DFT results

Q: What does r²SCAN give for a V_Ga⁰ center in Co6GaAl5 [Cmmm] (under gallium-rich conditions) (remark: ends as Co on Ga's site beside a vacancy of Co)?
A: The E_f is 2.25 eV.

Q: What does r²SCAN give for MnNi4Pt4 [I4/mmm]?
A: The atomic volume is 13.2 Å³ per atom.